Computed values

According to r²SCAN+rVV10, CaGaSi (P-6m2) has a cell volume (6 atoms) of 127.8 Å³ and a volume per atom of 21.30 Å³.
According to PET-OMat-S (machine-learned potential), triclinic Cd<sub>2</sub>GeSiAs<sub>4</sub> (P1) has a unit cell volume (16 atoms) of 417.3 Å³.
At the PET-OMat-S (machine-learned potential) level, TaSi2Ge3 (P3m1) shows a unit cell volume of 136.6 Å³ and a number of atoms in the cell of 6.
At the DFT (LDA) level, CaMgGe (F-43m) shows a unit-cell volume of 289.7 Å³ and a number of atoms in the cell of 12.
At the DFT-r2SCAN level, rhombohedral Ni<sub>3</sub>RuGeSi<sub>3</sub> (R3) shows a cell volume V (hexagonal axes, 24 atoms) of 285.6 Å³.
According to DFT-PBEsol, rhombohedral BiNaSe<sub>2</sub> (R-3m) has a unit cell volume (hexagonal axes) of 316.4 Å³ and a number of formula units Z of 3.
According to DFT-HSE06, orthorhombic Zn<sub>8</sub>CdMgO<sub>10</sub> (Cmmm) has a unit-cell volume of 407.7 Å³ and a number of formula units Z of 2.
At the SOGGA11 level, tetragonal CuAuV<sub>2</sub> (P4mm) shows a unit cell volume (Z = 1) of 58.62 Å³ and a volume per atom of 14.65 Å³.
At the r²SCAN+SOC level, CaTi2Ga4 (I4/mmm) shows a unit cell volume of 248.1 Å³ and a number of formula units Z of 2.
At the MACE-MPA-0 (machine-learned potential) level, monoclinic NiIr<sub>2</sub>PtSi<sub>4</sub> (Pm) shows a volume of the conventional unit cell (Z = 1) of 113.6 Å³.
According to DFT-r2SCAN, tetragonal AlVMn<sub>2</sub> (P4/mmm) has a volume of the unit cell of 56.04 Å³ and a number of atoms in the cell of 4.
According to DFT-r2SCAN, Sr2TeH2 (C2/m) has a unit cell volume (10 atoms) of 227.0 Å³.
According to r²SCAN+U, monoclinic PdCoF<sub>4</sub> (P2<sub>1</sub>/c) has a unit cell volume (Z = 2) of 153.6 Å³.
At the OFR2 level, trigonal NiPdRb<sub>2</sub>H<sub>6</sub> (P-3m1) shows a conventional cell volume of 145.5 Å³, a number of atoms in the cell of 10 and a volume per atom of 14.55 Å³.
At the DFT-r2SCAN level, AlGe (P-1) shows a cell volume of 84.65 Å³ and a number of formula units Z of 2.
According to DFT-r2SCAN, Tb3Ni2Ga9 (Immm) has a cell volume (28 atoms) of 485.8 Å³.